First-principles data

La2Pd4GeSi3 in P-4m2 by DFT-r2SCAN => shear modulus 47.0 GPa, Young's modulus 125 GPa, Poisson ratio 0.33, density 7.66 g/cm³, hydrostatic bulk modulus 125 GPa, universal anisotropy index 0.77